Calculated properties

double perovskite Ba$_{2}$LiO$_{6}$Os, (111) face, a half-occupied layer of Li termination above BaO$_{3}$
functional: DFT (r2SCAN)
electron work function: 3.3 eV